Calculated properties

- MgSb4Se7 [No. 12]: r²SCAN with spin–orbit coupling (remark: The undoped crystal's own electrons and holes change the coefficient by 10 μV/K or more up to 10¹⁸ per cm³ at 600 K and up to 10¹⁹ at 900 K, and the second set's often at heavier doping and lower temperature too. Those values, of which some even have their sign reversed, hang on the gap, and on giving electrons and holes the same relaxation time. r2SCAN usually makes a gap too narrow. HSE06 gives these bands a gap of 0.57 eV) undoped conductivity over relaxation time (300 K) 0.00028 ×10¹⁸ per Ω m s, undoped conductivity over relaxation time (600 K) 0.073 ×10¹⁸ per Ω m s, undoped conductivity over relaxation time (900 K) 0.57 ×10¹⁸ per Ω m s
- MgAg2GeTe4 [No. 121]: HSE06 with spin–orbit coupling undoped conductivity over relaxation time (a, 300 K) 5.9e-06 ×10¹⁸ per Ω m s, undoped conductivity over relaxation time (a, 600 K) 0.0069 ×10¹⁸ per Ω m s, undoped conductivity over relaxation time (a, 900 K) 0.11 ×10¹⁸ per Ω m s, undoped conductivity over relaxation time (c, 300 K) 5.1e-06 ×10¹⁸ per Ω m s, undoped conductivity over relaxation time (c, 600 K) 0.0057 ×10¹⁸ per Ω m s, undoped conductivity over relaxation time (c, 900 K) 0.080 ×10¹⁸ per Ω m s
- AlSiP [No. 156]: r²SCAN with spin–orbit coupling undoped conductivity over relaxation time (a, 600 K) 5e-05 ×10¹⁸ per Ω m s, undoped conductivity over relaxation time (a, 900 K) 0.0059 ×10¹⁸ per Ω m s, undoped conductivity over relaxation time (c, 600 K) 3.1e-05 ×10¹⁸ per Ω m s, undoped conductivity over relaxation time (c, 900 K) 0.0038 ×10¹⁸ per Ω m s
- Nb3SnS6 [No. 193]: r²SCAN with spin–orbit coupling (remark: The undoped crystal's own electrons and holes change the coefficient by 10 μV/K or more up to 10²¹ per cm³ at 300 K, up to 10²¹ at 600 K and up to 10²¹ at 900 K, and the second set's often at heavier doping and lower temperature too. Those values hang on the overlap, and on giving electrons and holes the same relaxation time. r2SCAN can close a real gap. HSE06 gives these bands no gap) undoped conductivity over relaxation time (300 K) 100 ×10¹⁸ per Ω m s, undoped conductivity over relaxation time (600 K) 99 ×10¹⁸ per Ω m s, undoped conductivity over relaxation time (900 K) 96 ×10¹⁸ per Ω m s
- Hg5Se4S [No. 160]: r²SCAN with spin–orbit coupling (remark: The undoped crystal's own electrons and holes change the coefficient by 10 μV/K or more up to 10¹⁹ per cm³ at 300 K, up to 10²⁰ at 600 K and up to 10²⁰ at 900 K, and the second set's often at heavier doping and lower temperature too. Those values, of which some even have their sign reversed, hang on the overlap, and on giving electrons and holes the same relaxation time. r2SCAN can close a real gap) undoped conductivity over relaxation time (300 K) 0.86 ×10¹⁸ per Ω m s, undoped conductivity over relaxation time (600 K) 2.3 ×10¹⁸ per Ω m s, undoped conductivity over relaxation time (900 K) 4.0 ×10¹⁸ per Ω m s
- wurtzite CuH: HSE06 with spin–orbit coupling undoped conductivity over relaxation time (900 K) 0.0017 ×10¹⁸ per Ω m s
- MgCuYTe3 [No. 11]: HSE06 with spin–orbit coupling undoped conductivity over relaxation time (600 K) 0.00082 ×10¹⁸ per Ω m s, undoped conductivity over relaxation time (900 K) 0.025 ×10¹⁸ per Ω m s
- SnHgAg2Te2Se2 [No. 42]: r²SCAN with spin–orbit coupling (remark: The undoped crystal's own electrons and holes change the coefficient by 10 μV/K or more up to 10¹⁹ per cm³ at 300 K, up to 10²⁰ at 600 K and up to 10²⁰ at 900 K, and the second set's often at heavier doping and lower temperature too. Those values, of which some even have their sign reversed, hang on the overlap, and on giving electrons and holes the same relaxation time. r2SCAN can close a real gap. HSE06 gives these bands a gap of 0.12 eV) undoped conductivity over relaxation time (a, 300 K) 1.7 ×10¹⁸ per Ω m s, undoped conductivity over relaxation time (a, 600 K) 4.8 ×10¹⁸ per Ω m s, undoped conductivity over relaxation time (a, 900 K) 9.4 ×10¹⁸ per Ω m s, undoped conductivity over relaxation time (b, 300 K) 0.82 ×10¹⁸ per Ω m s, undoped conductivity over relaxation time (b, 600 K) 2.3 ×10¹⁸ per Ω m s, undoped conductivity over relaxation time (b, 900 K) 4.3 ×10¹⁸ per Ω m s
- Ag2InGaSe4 [I-4]: HSE06 with spin–orbit coupling undoped conductivity over relaxation time (a, 600 K) 4.7e-05 ×10¹⁸ per Ω m s, undoped conductivity over relaxation time (a, 900 K) 0.0040 ×10¹⁸ per Ω m s, undoped conductivity over relaxation time (c, 600 K) 5e-05 ×10¹⁸ per Ω m s, undoped conductivity over relaxation time (c, 900 K) 0.0042 ×10¹⁸ per Ω m s
- K4P3 [Cmcm]: HSE06 with spin–orbit coupling undoped conductivity over relaxation time (a, 300 K) 130 ×10¹⁸ per Ω m s, undoped conductivity over relaxation time (a, 600 K) 130 ×10¹⁸ per Ω m s, undoped conductivity over relaxation time (a, 900 K) 130 ×10¹⁸ per Ω m s
- GeSi7 [No. 215]: r²SCAN with spin–orbit coupling (remark: The undoped crystal's own electrons and holes change the coefficient by 10 μV/K or more up to 10¹⁸ per cm³ at 600 K and up to 10¹⁹ at 900 K, and the second set's often at heavier doping and lower temperature too. Those values hang on the gap, and on giving electrons and holes the same relaxation time. r2SCAN usually makes a gap too narrow. HSE06 gives these bands a gap of 0.94 eV) undoped conductivity over relaxation time (300 K) 2.6e-05 ×10¹⁸ per Ω m s, undoped conductivity over relaxation time (600 K) 0.021 ×10¹⁸ per Ω m s, undoped conductivity over relaxation time (900 K) 0.28 ×10¹⁸ per Ω m s
- CuGaOS [P21/c]: r²SCAN with spin–orbit coupling (remark: The undoped crystal's own electrons and holes change the coefficient by 10 μV/K or more up to 10¹⁹ per cm³ at 600 K and up to 10²⁰ at 900 K, and the second set's often at heavier doping and lower temperature too. Those values, of which some even have their sign reversed, hang on the gap, and on giving electrons and holes the same relaxation time. r2SCAN usually makes a gap too narrow. HSE06 gives these bands a gap of 1.33 eV) undoped conductivity over relaxation time (300 K) 0.00083 ×10¹⁸ per Ω m s, undoped conductivity over relaxation time (600 K) 0.14 ×10¹⁸ per Ω m s, undoped conductivity over relaxation time (900 K) 0.88 ×10¹⁸ per Ω m s
- GaBiSrO5 [No. 15]: r²SCAN with spin–orbit coupling undoped conductivity over relaxation time (900 K) 0.00048 ×10¹⁸ per Ω m s
- TaCu3Te3Se [No. 160]: HSE06 with spin–orbit coupling undoped conductivity over relaxation time (900 K) 0.00039 ×10¹⁸ per Ω m s
- YCuW2O8 [P-1]: r²SCAN with spin–orbit coupling (remark: The undoped crystal's own electrons and holes change the coefficient by 10 μV/K or more up to 10¹⁸ per cm³ at 900 K, and the second set's often at heavier doping and lower temperature too. Those values hang on the gap, and on giving electrons and holes the same relaxation time. r2SCAN usually makes a gap too narrow. HSE06 gives these bands a gap of 2.35 eV) undoped conductivity over relaxation time (best conducting, 600 K) 5e-05 ×10¹⁸ per Ω m s, undoped conductivity over relaxation time (best conducting, 900 K) 0.0052 ×10¹⁸ per Ω m s, undoped conductivity over relaxation time (second, 600 K) 3e-05 ×10¹⁸ per Ω m s, undoped conductivity over relaxation time (second, 900 K) 0.0030 ×10¹⁸ per Ω m s, undoped conductivity over relaxation time (third, 600 K) 1.8e-05 ×10¹⁸ per Ω m s, undoped conductivity over relaxation time (third, 900 K) 0.0020 ×10¹⁸ per Ω m s
- Ba4TeSe3 [No. 47]: r²SCAN with spin–orbit coupling undoped conductivity over relaxation time (a, 900 K) 4.1e-05 ×10¹⁸ per Ω m s, undoped conductivity over relaxation time (b, 900 K) 4.6e-05 ×10¹⁸ per Ω m s, undoped conductivity over relaxation time (c, 900 K) 3.9e-05 ×10¹⁸ per Ω m s